Simulation summary

With r²SCAN+rVV10 and r²SCAN, we obtain for Sr₄BiSbO [I4mm] a piezoelectric stress coefficient e_33 maximized over crystal orientation of 1.18 C/m², a largest longitudinal piezoelectric modulus d of 24.1 pC/N, a max. piezo charge constant d (shear mode) of 22.7 pC/N, a magnitude of the hydrostatic piezoelectric coefficient d_h of 12.9 pC/N, a piezoelectric voltage constant g_33 maximized over crystal orientation of 129 mV m/N and a max. thickness-mode k² of 12.8 %.
With DFT-r2SCAN, we obtain for Ba4Ti3O10 [Fmm2] a piezoelectric stress coefficient e_33 maximized over crystal orientation of 4.79 C/m², a largest longitudinal piezoelectric modulus d of 68.6 pC/N, a max. piezo charge constant d (shear mode) of 151 pC/N, a magnitude of the hydrostatic piezoelectric coefficient d_h of 25.7 pC/N, a piezoelectric voltage constant g_33 maximized over crystal orientation of 102 mV m/N and a max. thickness-mode k² of 35.5 %.
Calculations on Ga5As2PS3 [Pmm2] with DFT-r2SCAN yield a piezoelectric stress coefficient e_33 maximized over crystal orientation of 0.28 C/m², a largest longitudinal piezoelectric modulus d of 2.9 pC/N, a max. piezo charge constant d (shear mode) of 6.3 pC/N, a magnitude of the hydrostatic piezoelectric coefficient d_h of 0.5 pC/N, a piezoelectric voltage constant g_33 maximized over crystal orientation of 27.8 mV m/N and a max. thickness-mode k² of 0.6 %.
With DFT-r2SCAN, we obtain for BaMg₃GeN₄ [Cm] a piezoelectric stress coefficient e_33 maximized over crystal orientation of 0.60 C/m², a largest longitudinal piezoelectric modulus d of 3.1 pC/N, a max. piezo charge constant d (shear mode) of 4.9 pC/N, a magnitude of the hydrostatic piezoelectric coefficient d_h of 2.2 pC/N, a piezoelectric voltage constant g_33 maximized over crystal orientation of 20.6 mV m/N and a max. thickness-mode k² of 1.1 %.
With DFT-r2SCAN, we obtain for CuCNH2S2 [P212121] a piezoelectric stress coefficient e_33 maximized over crystal orientation of 0.06 C/m², a largest longitudinal piezoelectric modulus d of 2.3 pC/N, a max. piezo charge constant d (shear mode) of 9.4 pC/N, a magnitude of the hydrostatic piezoelectric coefficient d_h of 0.0 pC/N, a piezoelectric voltage constant g_33 maximized over crystal orientation of 38.8 mV m/N and a max. thickness-mode k² of 0.1 %.
Calculations on SrGeOSe2 [P212121] with DFT-r2SCAN yield a piezoelectric stress coefficient e_33 maximized over crystal orientation of 0.14 C/m², a largest longitudinal piezoelectric modulus d of 3.7 pC/N, a max. piezo charge constant d (shear mode) of 11.2 pC/N, a magnitude of the hydrostatic piezoelectric coefficient d_h of 0.0 pC/N, a piezoelectric voltage constant g_33 maximized over crystal orientation of 40.8 mV m/N and a max. thickness-mode k² of 0.4 %.
With r²SCAN+U and HSE06, we obtain for Sr2FeScO5 [Cmc21] a piezoelectric stress coefficient e_33 maximized over crystal orientation of 0.55 C/m², a largest longitudinal piezoelectric modulus d of 5.6 pC/N, a max. piezo charge constant d (shear mode) of 10.3 pC/N, a magnitude of the hydrostatic piezoelectric coefficient d_h of 0.5 pC/N, a piezoelectric voltage constant g_33 maximized over crystal orientation of 38.4 mV m/N and a max. thickness-mode k² of 1.2 %.
With r²SCAN+rVV10 and r²SCAN, we obtain for Cs₂TeO₃ [P321] a piezoelectric stress coefficient e_33 maximized over crystal orientation of 0.29 C/m², a largest longitudinal piezoelectric modulus d of 19.5 pC/N, a magnitude of the hydrostatic piezoelectric coefficient d_h of 0.0 pC/N, a piezoelectric voltage constant g_33 maximized over crystal orientation of 225 mV m/N, a max. thickness-mode k² of 2.8 % and a maximum thickness-shear-mode (TSM) coupling coefficient k² of 13.1 %.
Calculations on Mg2ZnWN4 [I-42m] with DFT-r2SCAN yield a piezoelectric stress coefficient e_33 maximized over crystal orientation of 0.43 C/m², a largest longitudinal piezoelectric modulus d of 2.5 pC/N, a max. piezo charge constant d (shear mode) of 4.7 pC/N, a magnitude of the hydrostatic piezoelectric coefficient d_h of 0.0 pC/N, a piezoelectric voltage constant g_33 maximized over crystal orientation of 27.0 mV m/N and a max. thickness-mode k² of 0.8 %.
With DFT-r2SCAN, we obtain for Zn₂SiO₄ phase II a piezoelectric stress coefficient e_33 maximized over crystal orientation of 0.19 C/m², a largest longitudinal piezoelectric modulus d of 2.0 pC/N, a max. piezo charge constant d (shear mode) of 12.2 pC/N, a magnitude of the hydrostatic piezoelectric coefficient d_h of 0.0 pC/N, a piezoelectric voltage constant g_33 maximized over crystal orientation of 24.6 mV m/N and a max. thickness-mode k² of 0.2 %.
Calculations on Al₂SiTe [I4̄2d] with r²SCAN+rVV10 and r²SCAN yield a piezoelectric stress coefficient e_33 maximized over crystal orientation of 0.19 C/m², a largest longitudinal piezoelectric modulus d of 2.3 pC/N, a max. piezo charge constant d (shear mode) of 4.1 pC/N, a magnitude of the hydrostatic piezoelectric coefficient d_h of 0.0 pC/N, a piezoelectric voltage constant g_33 maximized over crystal orientation of 21.7 mV m/N and a max. thickness-mode k² of 0.3 %.
With DFT-r2SCAN, we obtain for MgZnSi₂P₄ [I4̄] a piezoelectric stress coefficient e_33 maximized over crystal orientation of 0.11 C/m², a largest longitudinal piezoelectric modulus d of 1.0 pC/N, a max. piezo charge constant d (shear mode) of 1.7 pC/N, a magnitude of the hydrostatic piezoelectric coefficient d_h of 0.0 pC/N, a piezoelectric voltage constant g_33 maximized over crystal orientation of 10.0 mV m/N and a max. thickness-mode k² of 0.1 %.